DFT results

crystal, functional, refractive index by PBEsol's electronic permittivity, lowest phonon that joins the band edges [meV], experiment
cubic perovskite SrSiO₃, DFT (PBEsol), 1.98, 23.7, "SrSiO3 (monoclinic): refractive index 1.637 (at 589 nm, larger of two listed indices)"